Computed values

With r2SCAN, we obtain for TaNbGaC (P6_3mc) a maximum ρλ over the transport axes of 31.7 ×10⁻¹⁶ Ω m². With r2SCAN, we obtain for ScPtSi3 (Cmmm) a free-carrier plasma frequency of 4.08 eV, a root mean square (RMS) electron velocity on the Fermi surface of 6.60 ×10⁵ m/s, a ρλ of 20.7 ×10⁻¹⁶ Ω m², a minimum plasma energy ħω_p of 2.48 eV, an ωp,max of 4.71 eV and a ρ × λ (best axis) of 15.2 ×10⁻¹⁶ Ω m².